Calculated properties

compound	symmetry	theory	remark	volume of the unit cell (hexagonal axes, 6 atoms) [Å³]	volume per atom [Å³]
F	R-3m	DFT-LDA	doubtful: the pseudopotential, basis or grid may have caused an error	66.72	11.12